Simulation summary

When Y5Ge3 (space group P63/mcm) is calculated with r2SCAN, the states at the Fermi level is 0.49 per eV per atom.
We ran r2SCAN on CdBe7S5Se3 (space group P3m1) (+0.5% biaxial strain in the (0001) plane) and found that its lowest optical phonon at the zone centre (negative if imaginary) is 38.61 cm⁻¹, its mean electronic relative permittivity is 5.299, its long-wavelength refractive index (mean over directions) is 2.302 and its birefringence (extraordinary less ordinary index) is 0.044.
When BaMgIrZn2 (space group P4/mmm) is calculated with r2SCAN, the electrons per atom (filled shells, Ba 5p) is 6.0, the band centre from the Fermi level (filled shells, Ba 5p) is -14.21 eV, the electrons per atom (filled shells, Ir 5d) is 8.8, the band centre from the Fermi level (filled shells, Ir 5d) is -2.33 eV, the electrons per atom (filled shells, Zn 3d) is 10 and the band centre from the Fermi level (filled shells, Zn 3d) is -6.84 eV.
When Au2SnBi (space group R-3m) is calculated with r2SCAN, the density of states within about 0.2 eV of the Fermi level is 0.413 states/eV per atom, the mean Fermi velocity is 10.79 10⁵ m/s and the energy relative to the Cm structure is 31.59 meV/atom.
We ran HSE06 with spin–orbit coupling on CB electrons in ordered HgTe0.75S0.25 (space group P-4m2) and found that its Seebeck coefficient at 900 K (doping 1e+18 per cm³) is -69 μV/K and its Seebeck coefficient at 900 K (doping 1e+19 per cm³) is -92 μV/K.
In experiments on As2Te3 (monoclinic, C2/m), the band gap is 1.0 eV (0 K). When β′-diarsenic tritelluride is calculated with HSE06, the calculated band gap is 0.62 eV.
We ran HSE06 with spin–orbit coupling on CB electrons in Ag9GaS6 (space group P1) and found that its Seebeck coefficient at 300 K (doping 1e+18 per cm³) is -255 μV/K, its Seebeck coefficient at 300 K (doping 1e+19 per cm³) is -96 μV/K and its Seebeck coefficient at 300 K (doping 1e+20 per cm³) is -27 μV/K.
We ran a hydrogen-like model (on r2SCAN's band mass) on a Te interstitial in cubic diindium trioxide (remark: a hydrogen-like estimate) and found that its defect's donor level, below the conduction-band bottom is 0.03 eV.
When Cs2PdSb2 (space group Cmcm) (at 300 K) is calculated with r2SCAN+rVV10, the lattice thermal conductivity is 0.38 W/(m K), the isotopically pure lattice thermal conductivity is 0.38 W/(m K), the lattice thermal conductivity in 100 nm grains is 0.33 W/(m K), the lattice thermal diffusivity is 0.36 mm²/s, the isochoric heat capacity is 1.06 MJ/(m³ K) and the heat capacity weighted anharmonic linewidth percent of frequency is 6.0.
When FeCo4ZnGa2 (space group P4/mmm) is calculated with vdW-DF2 (remark: doubtful: it includes the strain energy of another functional's geometry), the formation energy is 0.02 eV per atom.
When LiNpSbS4 (space group Imma) is calculated with r2SCAN+rVV10, the mean Bader basin volume (Li) is 4.2 Å³, the mean Bader basin volume (Np) is 19.1 Å³, the mean Bader basin volume (Sb) is 19.8 Å³ and the mean Bader basin volume (S) is 32.6 Å³.
We ran r2SCAN on MoNi6Zn (space group P4/mmm) and found that its plasma frequency is 2.12 eV, its rms Fermi velocity is 2.98 ×10⁵ m/s, its resistivity times mean free path is 38.5 ×10⁻¹⁶ Ω m², its lowest plasma frequency is 2.02 eV, its highest plasma frequency is 2.17 eV and its resistivity times mean free path along best axis is 37.7 ×10⁻¹⁶ Ω m².